Computed values

## Ag1 Sn1 Zr2 (#123)
r2SCAN meta-GGA results
remark: metallic, and in good metals electrons carry most of the heat
Pugh's ratio B/G: 3.20
speed of longitudinal sound waves: 4.37 km/s
shear sound velocity: 2.05 km/s
average speed of sound: 2.31 km/s
T_Debye: 249 K
κ_min: 0.62 W/m-K

## Mg1 Zn12 (#139)
r2SCAN meta-GGA results
remark: metallic, and in good metals electrons carry most of the heat
Pugh's ratio B/G: 3.46
speed of longitudinal sound waves: 4.11 km/s
shear sound velocity: 1.88 km/s
average speed of sound: 2.12 km/s
T_Debye: 255 K
κ_min: 0.72 W/m-K